DFT results

compound	space group	case	functional	remark	result
Rb2CuI2Cl2	#64	-	r2SCAN+rVV10	-	CBM effective mass 7.70 m0
rubidium magnesium fluoride (Rb4Mg3F10)	#139	-	r2SCAN shifted to the HSE06 gap	-	static index of refraction (electronic only) 1.45; optical permittivity ε_opt 2.09; index of refraction at 589 nm 1.45; birefringence in the long-wavelength limit 0.000; birefringence (λ = 589 nm) 0.000; Abbe number V_d 120
intermetallic MoRhNi2	#123	-	r²SCAN	-	bulk modulus 258 GPa
Zr4RhPd	P4/mcc	-	r²SCAN	-	Drude plasma energy ħΩ_p 2.70 eV; Fermi velocity v_F (rms) 2.14 ×10⁵ m/s; ρ·λ 16.4 ×10⁻¹⁶ Ω m²; min. plasma freq. 2.59 eV; max. plasma freq. 2.89 eV; ρλ product along the best axis 14.7 ×10⁻¹⁶ Ω m²
intermetallic Ba2Pt	#164	-	r2SCAN+rVV10	-	DOS(E_F) 0.44 per eV per atom
V2CrGa	Ama2	-	r²SCAN	-	3d-projected electron count per V site in the occupied bands 3.9; occupied V 3d band centre relative to E_F -1.65 eV; 3d-projected electron count per Cr site in the occupied bands 5.1; occupied Cr 3d band centre relative to E_F -2.00 eV; 4s-projected electron count per Ga site in the occupied bands 1.2; occupied Ga 4s band centre relative to E_F -7.36 eV
strontium palladium antimonide (SrPdSb)	#109	-	r2SCAN+rVV10	-	zz component of the Sr electric-field-gradient tensor in its principal axis system -1.15 ×10²¹ V/m²; η_Q(Sr) 0.15; abs(C_Q) for Sr 8.49 MHz; position of the highest-frequency peak in the strontium NQR spectrum 1.41 MHz; zz component of the Pd electric-field-gradient tensor in its principal axis system 9.74 ×10²¹ V/m²; η_Q(Pd) 0.03
CuGaAl	F-43m	-	HISS	-	DOS within ~0.2 eV of E_F 0.224 states/eV per atom; mean Fermi velocity ⟨v_F⟩ 14.36 10⁵ m/s
RbCdRhBr6	P312	-	r2SCAN+rVV10	-	m_e* in the ab plane 6.9 m0; m_e*[001] 4.2 m0
yttrium scandium oxide (YSc3O6)	#11	vacant oxygen site, lattice site 2e (0.47, 0.25, 0.1), growth environment where the defect forms most readily	r2SCAN with HSE06 band edges	further charges may be stable	defect formation energy at mid-gap -2.75 eV
Er3Si5(11-21)/Si(001), O interstitial at the interface	-	areal density 1.69 × 10¹⁴ cm⁻²	HSE	an idealized interface; the same calculation in r2SCAN failed its lab check	n-type Schottky barrier height 0.46 eV; hole barrier height 0.69 eV
BaSr(CN2)Br2	#8	-	r²SCAN	-	atomic volume 25.0 Å³ per atom
Ca5Ge3O11	P-1	Li on Ca's site, site 2i at 0.07 0.45 0.75	r2SCAN with HSE06 band edges	-	ε(0/-1) − E_v 1.44 eV; E_c − ε(0/-1) 3.75 eV
NaLuP2Se6	P-31c	-	r2SCAN+rVV10	-	energy above the convex hull 0.0 meV per atom; atomisation energy per atom 3.76 eV atom⁻¹; mass density 4.71 g/cc
Rb4SiTe4	#137	-	HSE	-	computed lowest direct bandgap 2.53 eV; computed band gap in the presence of spin-orbit coupling 2.36 eV; computed E_g^dir (with SOC) 2.41 eV
Lu2ZrO5	Cmcm	interstitial Zr	HSE	-	ε(+1/0) − E_v 4.84 eV; E_c − ε(+1/0) 0.96 eV; ε(0/-1) − E_v 5.46 eV; E_c − ε(0/-1) 0.34 eV; ε(-1/-2) − E_v 5.66 eV; E_c − ε(-1/-2) 0.14 eV